Simulation summary

compound; space group; method; result
Cs2NaI3; P-3m1; RPBE+D3; "unit cell volume 321.8 Å³; number of atoms in the cell 6"
PrPtPdAl; P6₃mc; PET-OMat-S (machine-learned potential); "volume of the unit cell 164.6 Å³; number of formula units Z 2; volume per atom 20.58 Å³"
CrSbO4; I-4m2; r²SCAN+U; "cell volume 145.0 Å³; number of atoms in the cell 12"
rock-salt sodium fluoride; Fm-3m; DFT-PBE; "volume of the unit cell 103.8 Å³; number of formula units Z 4"